DFT results

We ran rVV10 on Nb4Si3GeS4 (I-42m) and found that its wavenumber of the lowest-lying optical phonon at the Brillouin zone centre (negative if imaginary) is 100.9 cm^-1.

When Co2AlSi2 (P-3m1) (+2% biaxial strain in the (0001) plane) is calculated with PET-OMat-S (machine-learned potential), the wavenumber of the lowest-lying optical phonon at the Brillouin zone centre (negative if imaginary) is 185.2 cm^-1.

When LuCsSeTe (R3m) is calculated with PET-MAD-S 1.6 (machine-learned potential), the wavenumber of the lowest-lying optical phonon at the Brillouin zone centre (negative if imaginary) is 51.04 cm^-1, the isotropic average of the lattice thermal conductivity tensor at 300 K is 1.927 W/(m·K), the phonon thermal conductivity κ_ph in the plane normal to c at 300 K is 2.321 W/(m·K), the lattice thermal conductivity parallel to c (300 K) is 1.138 W/(m·K) and the isotropic average of the lattice thermal conductivity tensor at 300 K in the absence of isotopic disorder is 1.942 W/(m·K).

When PtSn2S4Se2 (C2/m) (+1% biaxial strain in the (100) plane) is calculated with rVV10, the wavenumber of the lowest-lying optical phonon at the Brillouin zone centre (negative if imaginary) is 51.25 cm^-1.

When In3Zn3Pt2PdZr3 (Imm2) (at 20 GPa) is calculated with r²SCAN, the wavenumber of the lowest-lying optical phonon at the Brillouin zone centre (negative if imaginary) is 40.31 cm^-1.

When TiS2 (P21/c) is calculated with r²SCAN, the wavenumber of the lowest-lying optical phonon at the Brillouin zone centre (negative if imaginary) is 78.26 cm^-1.

When Zr2CSb (P63/mmc) is calculated with r²SCAN, the wavenumber of the lowest-lying optical phonon at the Brillouin zone centre (negative if imaginary) is 79.46 cm^-1.

We ran PET-MAD-S 1.6 (machine-learned potential) on Al4GaRhSc (P4/mmm) and found that its wavenumber of the lowest-lying optical phonon at the Brillouin zone centre (negative if imaginary) is 137.3 cm^-1.